Computed values

Task: estimate the r2SCAN meta-GGA result for a (0001) slab of norsethite barium magnesium carbonate (R-3m, No. 166) (terminated by half a layer of Ba over CO3).
Answer: tensile surface stress averaged over directions -0.9 N/m

Task: estimate the r2SCAN meta-GGA result for the (101) surface of Ti2V2Ru (I4/mmm) (ending in half a plane of Ru over V).
Answer: tensile surface stress averaged over directions 2.1 N/m

Q: What does r2SCAN meta-GGA give for a (01-12) slab of Zr5Ga2C3 (R-3m, No. 166) (terminated by Ga over Zr, Zr, C and ZrC)?
A: The tensile surface stress averaged over directions is 1.3 N/m.

Task: estimate the r2SCAN meta-GGA result for a (10-1) slab of YFeSi2 (P21/m, No. 11) (terminated by Si over Si and Fe).
Answer: tensile surface stress averaged over directions 0.7 N/m

Task: estimate the r2SCAN meta-GGA result for a (010) slab of Ag2GeO3 (silver metagermanate) (P212121, No. 19) (terminated by Ag over O and AgGe).
Answer: tensile surface stress averaged over directions -0.2 N/m

Q: What does r²SCAN+rVV10 give for the (010) surface of C10H8O6Zn (C2/c) (ending in 2 H over 2 O)?
A: The tensile surface stress averaged over directions is 0.1 N/m.

Task: estimate the r2SCAN meta-GGA result for a (20-1) slab of monoclinic barium bismuthate (C2/m, No. 12) (terminated by half a layer of Bi over 2 O).
Answer: tensile surface stress averaged over directions 0.9 N/m

Q: What does r2SCAN meta-GGA give for a (10-10) slab of ScRhAs (P-62m, No. 189) (terminated by Sc over As)?
A: The tensile surface stress averaged over directions is 3.1 N/m.